crystal & symmetry & method & remark & magnetic moment [μB per formula unit] \\
\hline
Cr1 I6 Li1 Rb2 & P$\bar{3}$m1 & DFT-r2SCAN & other calculations of this phase find no net moment & 3.0 \\